According to PBEsol, on the structure from HSEsol, orthorhombic Na2CuAs (Cmcm, orthorhombic) has an electronic permittivity in PBEsol of 11.16.